crystal  space group  case  theory  theoretical band gap Eg [eV]
ordered TiSi0.5Ge0.5O4  I-4m2  -  LDA  2.70
NbBa3P3O  Pnma  -  HSE06  1.72
ordered ScPtGe0.5Si1.5  Cm  -  r2SCAN  0.00
WLiRbS4  P21/m  -  HSE06  2.41
BiSb3S3  R-3m  -  HSE06+D3(BJ)  0.00
PtHf2Si2  P4/mbm  -  HSE06  0.00
C6F4I2  P21/c  -  HSE06+D3  4.03
C6H28N6S6Ge2  P-1  at the lattice parameters of C6H28N6S6Sn2  DD-r2SCANH  5.09